{"compound": "Co4 Pt1 Ti5", "space_group": "P4/mmm", "method": "r2SCAN meta-GGA", "ΔE_hull [meV per atom]": 30, "cohesive energy Ec [eV/atom]": 5.30, "DOS at EF [per eV per atom]": 0.77, "unrenormalized Sommerfeld coefficient γ0 [mJ/(mol K²)]": 18.2, "ρ_calc [g cm⁻³]": 8.05, "formation enthalpy with spin-orbit coupling [eV/atom]": -0.496}
{"compound": "Ag3 Al2 Y1", "space_group": "Cmcm", "method": "r2SCAN meta-GGA", "ΔE_hull [meV per atom]": 105, "cohesive energy Ec [eV/atom]": 3.55, "DOS at EF [per eV per atom]": 0.49, "unrenormalized Sommerfeld coefficient γ0 [mJ/(mol K²)]": 6.90, "ρ_calc [g cm⁻³]": 6.67}
{"compound": "Co2 Ga2 La1", "space_group": "Fmmm", "method": "r2SCAN meta-GGA", "ΔE_hull [meV per atom]": 195, "cohesive energy Ec [eV/atom]": 4.11, "DOS at EF [per eV per atom]": 0.43, "unrenormalized Sommerfeld coefficient γ0 [mJ/(mol K²)]": 5.10, "ρ_calc [g cm⁻³]": 7.52}
{"compound": "Am1 Ba2 Ga1 Se5", "space_group": "P-1", "method": "r2SCAN+rVV10", "ΔE_hull [meV per atom]": 8, "cohesive energy Ec [eV/atom]": 4.44, "DOS at EF [per eV per atom]": 0.21, "unrenormalized Sommerfeld coefficient γ0 [mJ/(mol K²)]": 4.41, "ρ_calc [g cm⁻³]": 6.14, "formation enthalpy with spin-orbit coupling [eV/atom]": -1.826}
{"compound": "Ti2CoNiIr2Al2", "space_group": "P-4m2", "method": "r2SCAN meta-GGA", "ΔE_hull [meV per atom]": 0.0, "cohesive energy Ec [eV/atom]": 5.90, "DOS at EF [per eV per atom]": 0.45, "unrenormalized Sommerfeld coefficient γ0 [mJ/(mol K²)]": 8.56, "ρ_calc [g cm⁻³]": 10.03, "E_coh with spin-orbit coupling [eV/atom]": 5.69}
{"compound": "Co6 Sc5 Ti1", "space_group": "Cmmm", "method": "r2SCAN meta-GGA", "ΔE_hull [meV per atom]": 7, "cohesive energy Ec [eV/atom]": 4.75, "DOS at EF [per eV per atom]": 0.36, "unrenormalized Sommerfeld coefficient γ0 [mJ/(mol K²)]": 10.2, "ρ_calc [g cm⁻³]": 5.75}
{"compound": "Ca1 Ga2 Y2", "space_group": "P4/mbm", "method": "r2SCAN meta-GGA", "ΔE_hull [meV per atom]": 53, "cohesive energy Ec [eV/atom]": 3.76, "DOS at EF [per eV per atom]": 0.59, "unrenormalized Sommerfeld coefficient γ0 [mJ/(mol K²)]": 7.00, "ρ_calc [g cm⁻³]": 4.60}
{"compound": "As3 Pd5 Sr1", "space_group": "Cmcm", "method": "r2SCAN meta-GGA", "ΔE_hull [meV per atom]": 14, "cohesive energy Ec [eV/atom]": 4.07, "DOS at EF [per eV per atom]": 0.38, "unrenormalized Sommerfeld coefficient γ0 [mJ/(mol K²)]": 7.92, "ρ_calc [g cm⁻³]": 8.41}
{"compound": "Cr1 Ga1 Mn1 W1", "space_group": "F-43m", "method": "r2SCAN meta-GGA", "ΔE_hull [meV per atom]": 207, "cohesive energy Ec [eV/atom]": 4.29, "DOS at EF [per eV per atom]": 0.77, "unrenormalized Sommerfeld coefficient γ0 [mJ/(mol K²)]": 7.24, "ρ_calc [g cm⁻³]": 11.46, "formation enthalpy with spin-orbit coupling [eV/atom]": 0.098}
{"compound": "Au3 In1 Sr4", "space_group": "Pmm2", "method": "r2SCAN meta-GGA", "ΔE_hull [meV per atom]": 41, "cohesive energy Ec [eV/atom]": 3.20, "DOS at EF [per eV per atom]": 0.62, "unrenormalized Sommerfeld coefficient γ0 [mJ/(mol K²)]": 11.76, "ρ_calc [g cm⁻³]": 7.09, "formation enthalpy with spin-orbit coupling [eV/atom]": -0.718}
{"compound": "Au3 Ba5", "space_group": "P6_3/mcm", "method": "r2SCAN meta-GGA", "ΔE_hull [meV per atom]": 33, "cohesive energy Ec [eV/atom]": 3.15, "DOS at EF [per eV per atom]": 0.78, "unrenormalized Sommerfeld coefficient γ0 [mJ/(mol K²)]": 14.72, "ρ_calc [g cm⁻³]": 6.93, "formation enthalpy with spin-orbit coupling [eV/atom]": -0.590}
{"compound": "Ca8 Ir1 Rh2", "space_group": "Cm", "method": "r2SCAN meta-GGA", "ΔE_hull [meV per atom]": 75, "cohesive energy Ec [eV/atom]": 3.41, "DOS at EF [per eV per atom]": 0.47, "unrenormalized Sommerfeld coefficient γ0 [mJ/(mol K²)]": 12.2, "ρ_calc [g cm⁻³]": 3.75, "formation enthalpy with spin-orbit coupling [eV/atom]": -0.243}
{"compound": "inverse Heusler Fe2CoAl", "method": "r2SCAN meta-GGA", "ΔE_hull [meV per atom]": 69, "cohesive energy Ec [eV/atom]": 4.63, "DOS at EF [per eV per atom]": 0.80, "unrenormalized Sommerfeld coefficient γ0 [mJ/(mol K²)]": 7.52, "ρ_calc [g cm⁻³]": 7.04}
{"compound": "In1 Sc2 Sn2", "space_group": "P4/mbm", "method": "r2SCAN meta-GGA", "ΔE_hull [meV per atom]": 137, "cohesive energy Ec [eV/atom]": 3.83, "DOS at EF [per eV per atom]": 0.62, "unrenormalized Sommerfeld coefficient γ0 [mJ/(mol K²)]": 7.30, "ρ_calc [g cm⁻³]": 6.15, "formation enthalpy with spin-orbit coupling [eV/atom]": -0.436}
{"compound": "Pt1 Si1 Zr1", "space_group": "Pnma", "method": "r2SCAN meta-GGA", "ΔE_hull [meV per atom]": 0.0, "cohesive energy Ec [eV/atom]": 6.58, "DOS at EF [per eV per atom]": 0.09, "unrenormalized Sommerfeld coefficient γ0 [mJ/(mol K²)]": 0.60, "ρ_calc [g cm⁻³]": 10.64, "formation enthalpy with spin-orbit coupling [eV/atom]": -1.226}
{"compound": "Ba2Au6GaSi2", "space_group": "R-3m", "method": "r2SCAN meta-GGA", "ΔE_hull [meV per atom]": 83, "cohesive energy Ec [eV/atom]": 3.84, "DOS at EF [per eV per atom]": 0.35, "unrenormalized Sommerfeld coefficient γ0 [mJ/(mol K²)]": 9.1, "ρ_calc [g cm⁻³]": 9.53, "formation enthalpy with spin-orbit coupling [eV/atom]": -0.501}